Computed values

Task: estimate the r²SCAN+rVV10 result for ZnSnAs2 [R3m] (at 600 K).
Answer: frequency at 50% cumulative lattice thermal conductivity for 100 nm grains 54 cm-1 and frequency at 90% cumulative lattice thermal conductivity for 100 nm grains 101 cm-1

Task: estimate the PBEsol result for Nb<sub>2</sub>Rh<sub>5</sub>Pt<sub>5</sub> [No. 12] (remark: without LO-TO splitting).
Answer: highest optical phonon frequency at Γ 221 cm-1

Q: What does r²SCAN with HSE06's shift give for a-B–C–N (58 at.% B, 7 at.% C and 35 at.% N, 3.240 g/cm3) (remark: a learned potential made the glass; this method failed a lab check: refractive index)?
A: The n at 633 nm is 2.762.

Task: estimate the r2SCAN result for Pt<sub>2</sub>AlSi [No. 99].
Answer: lightness (L*) 72, CIELAB a* (+ red, − green) -2, CIE b* 0.00 and CIE 1976 a,b chroma 2

Q: What does r²SCAN+rVV10 shifted to the HSE06 gap give for Ca<sub>6</sub>ThTe<sub>8</sub> [No. 225]?
A: The long-wavelength refractive index is 2.51, the high-frequency dielectric constant ε<sub>∞</sub> is 6.30, the n(589 nm) is 2.77, the direct absorption edge (α = 1 μm⁻¹) is 2.59 eV, the computed offset of the absorption onset above the band gap is 0.47 eV and the direct absorption edge (α = 10 μm⁻¹) is 2.97 eV.

Q: What does PET-OMat-S (machine-learned potential) give for Ga incorporated on the Zn sublattice in silver zinc iodide (Ag<sub>2</sub>ZnI<sub>4</sub>) [No. 31] (1/4 substitution)?
A: The ΔE<sub>sub</sub> is 1.03 eV.

Q: What does r²SCAN+rVV10 give for Sr2Pd4AgBi3 [P-4m2]?
A: The ρλ product along the least favorable axis is 34.8 ×10⁻¹⁶ Ω m².

Task: estimate the r2SCAN result for Ag<sub>5</sub>BiO<sub>4</sub> [No. 14].
Answer: computed E<sub>g</sub>^dir 1.93 eV

Task: estimate the r2SCAN result for CuScSnS<sub>3</sub> [No. 63].
Answer: formation energy -1.10 eV/atom

Task: estimate the r²SCAN+rVV10 result for YbAgBi [No. 186].
Answer: imaginary dielectric function ε<sub>2</sub> (interband only) at 0.5 eV 26, imaginary dielectric function ε<sub>2</sub> (interband only) at 0.75 eV 17, imaginary dielectric function ε<sub>2</sub> (interband only) at 1 eV 10, imaginary dielectric function ε<sub>2</sub> (interband only) at 1.25 eV 10, imaginary dielectric function ε<sub>2</sub> (interband only) at 1.5 eV 13 and imaginary dielectric function ε<sub>2</sub> (interband only) at 2 eV 11

Q: What does dielectric-dependent PBE0 give for the a-La<sub>0.6</sub>Y<sub>0.4</sub>O<sub>1.5</sub>/GaN insulator-semiconductor interface (remark: a learned potential made the glass)?
A: The computed band gap of the dielectric is 5.299 eV.

Q: What does PBEsol give for HfIrGe<sub>2</sub> [No. 129] (remark: without LO-TO splitting)?
A: The highest optical phonon frequency at Γ is 238 cm-1.

Q: What does r²SCAN+U+rVV10 give for K2CoBr4 [P21/m]?
A: The E above hull is 0.0 meV/atom and the crystal density is 3.38 g/cm3.

Q: What does PET-OMAD-S (machine-learned potential) give for a neutral P-on-Al antisite (site 5 of 6) in Al6P3AsSb2 [Pm] (24-atom cell, from the pure elements)?
A: The E<sub>form</sub> is 2.25 eV.

Q: What does HSE06 give for a H interstitial neighboring Ga incorporated on the Si sublattice in alpha-quartz silicon(IV) oxide?
A: The E<sub>b</sub> (energy released on pairing) for (Ga<sub>Si</sub>-H<sub>i</sub>)<sup>•</sup> from Ga<sub>Si</sub><sup>×</sup> + H<sub>i</sub><sup>•</sup> is 0.72 eV, the E<sub>b</sub> (energy released on pairing) for (Ga<sub>Si</sub>-H<sub>i</sub>)<sup>×</sup> from Ga<sub>Si</sub>′ + H<sub>i</sub><sup>•</sup> is 1.89 eV and the E<sub>b</sub> (energy released on pairing) for (Ga<sub>Si</sub>-H<sub>i</sub>)′′ from Ga<sub>Si</sub>′ + H<sub>i</sub>′ is -0.94 eV.

Task: estimate the r2SCAN result for TiV<sub>2</sub>PtN [No. 123].
Answer: computed SOC-corrected band gap 0.00 eV

Q: What does r²SCAN+rVV10 give for a film of Os(0001) on TiC(001) (rock salt structure)?
A: The interface separation energy is 3.69 J m-2, the min(W<sub>sep</sub>, 2γ_metal) is 3.69 J m-2, the contact angle is 89 degrees and the interface spacing is 1.53 Å.

Task: estimate the r²SCAN+rVV10 result for C<sub>26</sub>H<sub>20</sub>N<sub>2</sub>O<sub>2</sub>S<sub>4</sub> [No. 2].
Answer: number of electrons in occupied 2p states per C atom 2.7, barycentre of the filled part of the C 2p band referenced to the valence band edge E<sub>v</sub> -5.42 eV, number of electrons in occupied 1s states per H atom 0.7, barycentre of the filled part of the H 1s band referenced to the valence band edge E<sub>v</sub> -5.82 eV, number of electrons in occupied 2p states per O atom 4.6 and barycentre of the filled part of the O 2p band referenced to the valence band edge E<sub>v</sub> -4.48 eV

Task: estimate the r2SCAN result for ZrNbW [No. 74] (same cell size and shape as ZrVW).
Answer: average nearest-neighbor distance ⟨d<sub>NN</sub>⟩ 2.790 Å and mean bond length between the Nb site and its 6 nearest neighbours 2.651 Å

Task: estimate the r2SCAN result for Ta5Ga2Al [I4/mcm].
Answer: ħω_p (intraband, unscreened) 2.81 eV, lowest of the three principal unscreened plasma energies 2.07 eV, energy of the lowest-lying plasmon 20.13 eV, solar absorptance α<sub>s</sub> (opaque) 45 %, luminous transmittance T<sub>lum</sub> for a 10 nm thin film 22 % and hyperbolic spectral bandwidth Δ(ħω) 0.00 eV

Task: estimate the r2SCAN result for CsRbC<sub>2</sub> [No. 62].
Answer: C11 22.3 GPa, C12 11.8 GPa, C13 12.8 GPa, C22 31.3 GPa, C23 15.6 GPa and C33 29.0 GPa

Q: What does r2SCAN give for LaNi<sub>2</sub>Al<sub>9</sub> [No. 191]?
A: The number of electrons in occupied 3p states per Al atom is 2.2 and the mean energy of the filled aluminum 3p states measured from the Fermi level is -4.21 eV.

Task: estimate the WC result for wurtzite-stannite CZSiS (-0.75% strain applied along the [001] axis).
Answer: computed electronic band gap 1.59 eV
When unstrained Cu2ZnSiS4 (wurtz-stannite, Pmn21) is measured, the band gap is 2.99 eV (indirect, E perpendicular to c, extrapolated to 0 K).

Task: estimate the r²SCAN+rVV10 result for MgP4O6Cl10 [P-1].
Answer: m<sub>h</sub> at 17° to the (100) plane normal 40 m_0

Task: estimate the r2SCAN result for CuMgMo<sub>2</sub>N<sub>3</sub> [No. 6].
Answer: E<sub>hull</sub> (compound itself excluded from the hull) 52 meV/atom

Q: What does r2SCAN give for SrAg<sub>2</sub>Ga<sub>3</sub> [No. 63]?
A: The ħω_p is 2.98 eV, the √⟨v_F²⟩ is 5.67 ×10⁵ m/s, the ρλ is 35.0 ×10⁻¹⁶ Ω m², the ħω_p,min is 2.15 eV, the largest principal plasma frequency is 3.56 eV and the electrical resistivity times electron mean free path (ρ·λ) for transport along the best axis is 27.2 ×10⁻¹⁶ Ω m².

Task: estimate the PET-MAD-S 1.6 (machine-learned potential) result for Pb<sub>3</sub>ZnSe<sub>2</sub>Te<sub>2</sub> [No. 160].
Answer: lowest zone-centre optic mode frequency (negative when imaginary) -25.62 cm-1

Q: What does HSE06 give for O incorporated on the N sublattice neighboring O incorporated on the N sublattice in beta-trisilicon tetranitride (remark: the host may rearrange around O_N(0))?
A: The E<sub>b</sub> (energy released on pairing) for neutral pair from neutral constituents is 1.63 eV.

Q: What does r2SCAN give for Sc<sub>5</sub>NbGa<sub>6</sub> [No. 12]?
A: The shear modulus μ is 47.8 GPa, the Young's modulus E is 122 GPa, the ν is 0.28, the crystal density is 5.63 g/cm3, the bulk modulus B is 90.7 GPa and the universal anisotropy factor A<sub>U</sub> is 1.5.

Q: What does r2SCAN give for Co<sub>2</sub>Ni<sub>3</sub> [No. 12]?
A: The crystal density is 9.203 g/cm3, the average nearest-neighbor distance ⟨d<sub>NN</sub>⟩ is 2.440 Å, the a-axis lattice constant is 7.646 Å, the b lattice parameter is 3.534 Å, the lattice constant c is 5.390 Å and the conventional unit cell angle β is 133.2 degrees.
In the lab, Co0.4Ni0.6 (alloy, Fm-3m) shows a density of 9 g/cm³ (film, electrodeposited).

Q: What does MS1 give for CdZr<sub>3</sub> [No. 139]?
A: The N(E) within ~0.4 eV of E<sub>F</sub> is 0.954 states/eV per atom.

Task: estimate the r2SCAN result for the (0 0 1) Fe<sub>2</sub>RhPt surface [No. 123] (top layer 2 Fe, then RhPt).
Answer: electron work function 4.44 eV